{"formula": "MgHgSe2", "sg": "Pmn21", "xc": "r2SCAN+rVV10", "remark": "the crystal is unstable", "reaction energy ΔE_rxn for decomposition releasing Se(s) [eV per Se atom]": 0.37}